Formula, Space group, Theory, Result
VMg3I8, No. 166, r²SCAN+U+rVV10 shifted to the HSE06 gap, refractive index n (λ → ∞) 2.04; electronic dielectric constant 4.17; refractive index at 589 nm 2.10; optical birefringence (λ → ∞) 0.044; Δn at 589 nm 0.051; ν_d 26
C14H20O3, P-1, r²SCAN+rVV10 shifted to the HSE06 gap, refractive index n (λ → ∞) 1.63; electronic dielectric constant 2.66; refractive index at 589 nm 1.65; optical birefringence (λ → ∞) 0.063; Δn at 589 nm 0.070; ν_d 59
manganese selenate, No. 63, r²SCAN+U shifted to the HSE06 gap, refractive index n (λ → ∞) 1.81; electronic dielectric constant 3.26; refractive index at 589 nm 1.84; optical birefringence (λ → ∞) 0.015; Δn at 589 nm 0.010; ν_d 35
PbCs2I3Cl, No. 71, r²SCAN shifted to the HSE06 gap + spin-orbit coupling, refractive index n (λ → ∞) 2.06; electronic dielectric constant 4.23; refractive index at 589 nm 2.12; optical birefringence (λ → ∞) 0.296; Δn at 589 nm 0.379; lowest photon energy with direct absorption coefficient α_dir ≥ 1 μm⁻¹ 1.75 eV
C18H16ClNO, No. 4, r²SCAN+rVV10 shifted to the HSE06 gap, refractive index n (λ → ∞) 1.78; electronic dielectric constant 3.16; refractive index at 589 nm 1.83; optical birefringence (λ → ∞) 0.183; Δn at 589 nm 0.219; ν_d 21
Sn4Am3BiO14, No. 166, r²SCAN shifted to the HSE06 gap, refractive index n (λ → ∞) 2.04; electronic dielectric constant 4.16; refractive index at 589 nm 2.10; optical birefringence (λ → ∞) 0.078; Δn at 589 nm 0.109; ν_d 21
PdBiCsF6, No. 8, r²SCAN shifted to the HSE06 gap, refractive index n (λ → ∞) 1.61; electronic dielectric constant 2.59; refractive index at 589 nm 1.63; optical birefringence (λ → ∞) 0.063; Δn at 589 nm 0.069; ν_d 38
SmPO4, P6422, r²SCAN shifted to the HSE06 gap, refractive index n (λ → ∞) 1.65; electronic dielectric constant 2.72; refractive index at 589 nm 1.67; optical birefringence (λ → ∞) 0.057; Δn at 589 nm 0.060; ν_d 64
AgBiSF2, Cmcm, r²SCAN shifted to the HSE06 gap + spin-orbit coupling, refractive index n (λ → ∞) 2.27; electronic dielectric constant 5.15; refractive index at 589 nm 2.40; optical birefringence (λ → ∞) 0.205; Δn at 589 nm 0.284; ν_d 12
Ga2CaBa2As4, No. 12, r²SCAN+rVV10 shifted to the HSE06 gap, refractive index n (λ → ∞) 3.34; electronic dielectric constant 11.2; refractive index at 589 nm 3.75; optical birefringence (λ → ∞) 0.235; Δn at 589 nm 0.333; lowest photon energy with direct absorption coefficient α_dir ≥ 1 μm⁻¹ 0.62 eV
SeICl, No. 1, r²SCAN+rVV10 shifted to the HSE06 gap, refractive index n (λ → ∞) 2.41; electronic dielectric constant 5.83; refractive index at 589 nm 2.74; optical birefringence (λ → ∞) 0.559; Δn at 589 nm 0.861; lowest photon energy with direct absorption coefficient α_dir ≥ 1 μm⁻¹ 1.87 eV
Ca2Ru2O7, Ima2, r²SCAN shifted to the HSE06 gap, refractive index n (λ → ∞) 2.76; electronic dielectric constant 7.60; refractive index at 589 nm 3.43; optical birefringence (λ → ∞) 0.131; Δn at 589 nm 0.316; lowest photon energy with direct absorption coefficient α_dir ≥ 1 μm⁻¹ 1.91 eV
C15H7NO3, No. 4, r²SCAN+rVV10 shifted to the HSE06 gap, refractive index n (λ → ∞) 2.12; electronic dielectric constant 4.49; refractive index at 589 nm 3.08; optical birefringence (λ → ∞) 0.556; Δn at 589 nm 2.206; lowest photon energy with direct absorption coefficient α_dir ≥ 1 μm⁻¹ 2.12 eV
Sn2PbRb2Se4, No. 12, r²SCAN+rVV10 shifted to the HSE06 gap, refractive index n (λ → ∞) 2.99; electronic dielectric constant 8.95; refractive index at 589 nm 3.07; optical birefringence (λ → ∞) 0.715; Δn at 589 nm 0.826; lowest photon energy with direct absorption coefficient α_dir ≥ 1 μm⁻¹ 1.26 eV
RbPbVCl6, P312, r²SCAN+U+rVV10 shifted to the HSE06 gap, refractive index n (λ → ∞) 1.79; electronic dielectric constant 3.20; refractive index at 589 nm 1.85; optical birefringence (λ → ∞) 0.088; Δn at 589 nm 0.130; lowest photon energy with direct absorption coefficient α_dir ≥ 1 μm⁻¹ 2.54 eV
Rb4PdO2, R-3m, r²SCAN+rVV10 shifted to the HSE06 gap, refractive index n (λ → ∞) 2.01; electronic dielectric constant 4.02; refractive index at 589 nm 2.14; optical birefringence (λ → ∞) 0.011; Δn at 589 nm 0.019; lowest photon energy with direct absorption coefficient α_dir ≥ 1 μm⁻¹ 2.67 eV